DFT results

Mo on InAlP2(001) by r2SCAN with HSE06 band edges (remark: this method failed a lab check: a barrier's change between two contacts on one III–V crystal; this method failed a lab check: a barrier's change between two nitrides or other such compounds on Si or Ge) => n-type Schottky barrier 1.06 eV, p-type Schottky barrier 1.17 eV
tantalum hemicarbide (0001) contact on copper zinc germanium selenide (101) by r2SCAN+rVV10 with HSE06 band edges (remark: this method failed a lab check: a barrier's change between two metals on one substrate) => n-type Schottky barrier -0.221 eV, p-type Schottky barrier 1.02 eV